Crystal & Space group & System & Functional & Remark & Result \\
\hline
ordered CdS$_{0.4}$Se$_{0.6}$ & I4/mmm, no. 139 & -3.6% uniaxial strain along [001] & DFT (PBEsol) & - & density of states within about 0.2 eV of the Fermi energy 0.251 states/eV per atom; strain energy E$_{s}$ 11.03 meV/atom; uniaxial stress (+ tensile, − compressive) -4.679 GPa \\
IrPt$_{5}$ & C2/m, no. 12 & at 4 GPa & HSE12 & - & density of states within about 0.2 eV of the Fermi energy 0.820 states/eV per atom \\
GdNiPb$_{2}$ & P4/nmm, no. 129 & on the lattice of GdNiSb2 & r2SCAN meta-GGA & - & density of states within about 0.2 eV of the Fermi energy 0.617 states/eV per atom; degree of spin polarisation around E$_{F}$ -23.19 %; largest on-site spin moment 6.833 μB \\
IrSn$_{2}$ & I4/mcm, no. 140 & on the lattice of CoSn2 & DFT (PBEsol) & - & density of states within about 0.2 eV of the Fermi energy 0.309 states/eV per atom; direction-averaged Drude plasma frequency 5.487 eV; in-plane Drude plasma frequency 5.987 eV; intraband plasma frequency ω$_{p}$ (E ∥ c) 4.314 eV; (ρλ)_avg over directions 15.38 10⁻¹⁶ Ω m²; resistivity–mean free path product in the basal plane 13.61 10⁻¹⁶ Ω m² \\
Y$_{2}$CuPd & Fm$\bar{3}$m, no. 225 & - & vdW-DF3-opt2 & - & density of states within about 0.2 eV of the Fermi energy 0.695 states/eV per atom; avg. Fermi velocity v$_{F}$ 5.170 10⁵ m/s \\
Nb3Au & Pm-3n & +1% biaxial strain in the (110) plane & vdW-DF3-opt2 & - & density of states within about 0.2 eV of the Fermi energy 1.432 states/eV per atom; strain energy E$_{s}$ 2.739 meV/atom; average in-plane stress (σ$_{xx}$ + σ$_{yy}$)/2 (tensile > 0) 2.567 GPa \\
SrNiCuSi & P$\bar{6}$m2, no. 187 & - & SCAN+rVV10 & - & density of states within about 0.2 eV of the Fermi energy 0.441 states/eV per atom \\
BaNiPb$_{2}$ & Cmcm, no. 63 & -0.5% uniaxial strain along [100] & HSE03 & - & density of states within about 0.2 eV of the Fermi energy 0.546 states/eV per atom; strain energy E$_{s}$ 0.099 meV/atom; uniaxial stress (+ tensile, − compressive) -0.273 GPa \\
ordered WSi$_{1.5}$Ge$_{0.5}$ & Amm2, no. 38 & +1.2% uniaxial strain along [100] & DFT (PBEsol) & - & density of states within about 0.2 eV of the Fermi energy 0.113 states/eV per atom; strain energy E$_{s}$ 2.686 meV/atom; uniaxial stress (+ tensile, − compressive) 5.200 GPa \\
Rh$_{4}$Fe & R$\bar{3}$m, no. 166 & at 4 GPa & DFT-LDA & - & density of states within about 0.2 eV of the Fermi energy 1.289 states/eV per atom; degree of spin polarisation around E$_{F}$ -1.79 %; largest on-site spin moment 2.426 μB \\
Au$_{4}$TeO$_{5}$ & I4mm, no. 107 & - & DFT (PBEsol) & - & density of states within about 0.2 eV of the Fermi energy 0.256 states/eV per atom \\
VRh$_{2}$Ga(1 0 0) slab & I4/mmm, no. 139 & 5.9 Å film & r2SCAN meta-GGA & - & density of states within about 0.2 eV of the Fermi energy 0.780 states/eV per atom; degree of spin polarisation around E$_{F}$ 32.55 %; largest on-site spin moment 2.094 μB \\
Rh$_{3}$NiAl$_{4}$ & P4/mmm, no. 123 & - & LAK & - & density of states within about 0.2 eV of the Fermi energy 0.357 states/eV per atom \\
V$_{5}$Mo & P$\bar{3}$m1, no. 164 & +2.4% biaxial strain in the (0001) plane & DFT (PBEsol) & - & density of states within about 0.2 eV of the Fermi energy 1.349 states/eV per atom; average in-plane stress (σ$_{xx}$ + σ$_{yy}$)/2 (tensile > 0) 3.678 GPa \\
Zr$_{4}$C$_{2}$PO & R$\bar{3}$m, no. 166 & - & SG4 & - & density of states within about 0.2 eV of the Fermi energy 0.333 states/eV per atom \\
Ti$_{2}$GaC(11$\bar{2}$0) slab & R3m, no. 160 & 7.6 Å film & DFT (PBEsol) & - & density of states within about 0.2 eV of the Fermi energy 0.836 states/eV per atom \\
VAu & P4/nmm, no. 129 & - & r2SCAN meta-GGA & - & density of states within about 0.2 eV of the Fermi energy 0.608 states/eV per atom; avg. Fermi velocity v$_{F}$ 3.722 10⁵ m/s; degree of spin polarisation around E$_{F}$ 26.21 %; largest on-site spin moment 0.849 μB \\
Au$_{2}$Ag$_{2}$SnSb & R3m, no. 160 & - & DFT-LDA & - & density of states within about 0.2 eV of the Fermi energy 0.324 states/eV per atom \\
alpha-WB & I41/amd & +1% biaxial strain in the (110) plane, other dimensions held & MS1 & - & density of states within about 0.2 eV of the Fermi energy 0.301 states/eV per atom \\
CoGe (cobalt monogermanide) & P6/mmm, no. 191 & - & r2SCAN-L & - & density of states within about 0.2 eV of the Fermi energy 0.426 states/eV per atom \\
SrLaPt$_{2}$Ga$_{2}$ & P$\bar{3}$m1, no. 164 & - & SOGGA & - & density of states within about 0.2 eV of the Fermi energy 0.597 states/eV per atom \\
MnRh$_{5}$Cu$_{2}$ & I4/mmm, no. 139 & +0.8% biaxial strain in the (100) plane & HSEsol & - & density of states within about 0.2 eV of the Fermi energy 0.667 states/eV per atom; degree of spin polarisation around E$_{F}$ 29.09 %; largest on-site spin moment 4.189 μB \\
CaMgYZn & - & (110) film, about 10 Å thick, with Li for the outermost Ca & DFT (PBEsol) & - & density of states within about 0.2 eV of the Fermi energy 0.812 states/eV per atom \\
NbV$_{2}$Ga$_{2}$ & - & (001)-oriented film, about 10 Å thick ({110} on the underlying tetragonal axes) & r2SCAN meta-GGA & - & density of states within about 0.2 eV of the Fermi energy 0.690 states/eV per atom; degree of spin polarisation around E$_{F}$ 12.05 %; largest on-site spin moment 2.045 μB \\
W3IrPt2 & P4/mmm & on the lattice of Nb3IrPt2 & DFT (PBEsol) & doubtful: the average over energy may be far from the value at the Fermi level itself, and can even change the other way & density of states within about 0.2 eV of the Fermi energy 0.754 states/eV per atom \\
Sn$_{5}$Se$_{4}$ & I4/m, no. 87 & - & r2SCAN meta-GGA & - & density of states within about 0.2 eV of the Fermi energy 0.463 states/eV per atom \\
ordered W$_{0.125}$Mo$_{0.875}$ & I4/mmm, no. 139 & - & MS-PBEl & - & density of states within about 0.2 eV of the Fermi energy 0.544 states/eV per atom \\
InGa2NAs2 & Imm2 & - & mBEEF & - & density of states within about 0.2 eV of the Fermi energy 0.043 states/eV per atom \\
NbRh & P4/mmm & - & vdW-DF-cx & - & density of states within about 0.2 eV of the Fermi energy 0.823 states/eV per atom; avg. Fermi velocity v$_{F}$ 6.090 10⁵ m/s \\
KAlHfTiO$_{6}$ & F$\bar{4}$3m, no. 216 & - & r2SCAN meta-GGA & - & density of states within about 0.2 eV of the Fermi energy 0.373 states/eV per atom \\
CsKHgF$_{6}$ & P3m1, no. 156 & on the lattice of CsRbHgF6 & DFT (PBEsol) & doubtful: the average over energy may be far from the value at the Fermi level itself, and can even change the other way & density of states within about 0.2 eV of the Fermi energy 1.014 states/eV per atom \\
Ti$_{2}$Ni & I4/mmm, no. 139 & +2.4% biaxial strain in the (001) plane & r2SCAN meta-GGA & - & density of states within about 0.2 eV of the Fermi energy 0.692 states/eV per atom; avg. Fermi velocity v$_{F}$ 3.765 10⁵ m/s; strain energy E$_{s}$ 10.50 meV/atom; average in-plane stress (σ$_{xx}$ + σ$_{yy}$)/2 (tensile > 0) 4.957 GPa \\